PuSBr (Pmmn) by the free ion's multiplets -> μ_eff (free f ion, 300 K) 1.4 μB
Eu2NBr (P6_3/mmc) by the free ion's multiplets -> μ_eff (free f ion, 300 K) 7.9 μB
EuHfB2O6 (R-3) by the free ion's multiplets -> μ_eff (free f ion, 300 K) 7.9 μB
LiNdPb6 (Fm-3m) by the free ion's multiplets -> μ_eff (free f ion, 300 K) 3.7 μB
Au2SmGe2 (P4/nmm) by the free ion's multiplets -> μ_eff (free f ion, 300 K) 1.6 μB
GaMgCe (P-62m) by the free ion's multiplets -> μ_eff (free f ion, 300 K) 2.6 μB